Computed values

| compound | space group | method | result |
|---|---|---|---|
| WSi<sub>3</sub>C<sub>4</sub> | Cm | r2SCAN | volume of the unit cell (16 atoms) 177.0 Å³ |
| TiWIr<sub>2</sub> | P4/mmm | PBEsol | unit-cell volume 58.82 Å³; number of formula units Z 1; volume per atom 14.71 Å³ |
| ZrSiS | P4/nmm | PET-MAD-S 1.6 (machine-learned potential) | cell volume 102.5 Å³; number of atoms in the cell 6 |
| PtSeTe | C2/m | LDA | unit cell volume 264.4 Å³; number of atoms in the cell 12 |
| Ba<sub>3</sub>N<sub>2</sub>(CN<sub>2</sub>)<sub>2</sub> | C2/m | r2SCANh | unit cell volume 436.0 Å³; number of formula units Z 2 |
| YIn<sub>3</sub>Te<sub>4</sub> | I422 | PBE | volume of the unit cell 474.6 Å³; number of atoms in the cell 16 |
| Ni<sub>3</sub>Au<sub>3</sub>InSn | Pmm2 | MACE-MPA-0 (machine-learned potential) | unit cell volume (8 atoms) 142.7 Å³ |
| Li<sub>2</sub>RhAl | F-43m | LAK | cell volume (Z = 4) 215.7 Å³ |